{"compound": "NbS4", "space_group": "C2/c, monoclinic", "system": "substitutional nitrogen on the sulfur site, 8f site, fractional coordinates 0.23, 0.31, 0.76", "method": "r2SCAN+rVV10 with HSE06 band edges", "no. of unpaired electrons for defect charge +1": 0.00, "no. of unpaired electrons for defect charge 0": 1, "no. of unpaired electrons for defect charge -1": 0.00}